First-principles data

| Compound | Symmetry | Method | Vibrational entropy (50 K) [J/(mol K)] | Vibrational entropy (100 K) [J/(mol K)] | Vibrational entropy (200 K) [J/(mol K)] | Vibrational entropy (298 K) [J/(mol K)] | Vibrational entropy (600 K) [J/(mol K)] | Vibrational entropy (1000 K) [J/(mol K)] |
|---|---|---|---|---|---|---|---|---|
| Ga₅P₃Se₂S | Pmm2 | r2SCAN meta-GGA | 33 | 103 | 229 | 322 | 503 | 640 |
| LiHC₂O₂ | P-1 | r2SCAN meta-GGA | 4.8 | 18.6 | 49.2 | 76.2 | 141.6 | 203.4 |
| Cs2Gd6N2Te7 | C2/m | r2SCAN+rVV10 | 143 | 333 | 578 | 734 | 1022 | 1238 |
| InAlSb2 | P-4m2 | r2SCAN+rVV10 | 25.6 | 61.6 | 115.2 | 151.6 | 219.2 | 269.6 |